## CsFH₂Mg (space group No. 123)
r2SCAN+D3(BJ)-ATM results
wavenumber of the lowest-lying optical phonon at the Brillouin zone centre (negative if imaginary): 165.2 cm-1
average high-frequency dielectric constant: 3.209
long-wavelength refractive index n_∞ averaged over polarisation directions: 1.791
n_e − n_o: -0.058

## In4AlN5 (space group R3m), -4.5% uniaxial strain along [1-100]
PET-OMat-S (machine-learned potential) results
V/N: 14.7 A^3/atom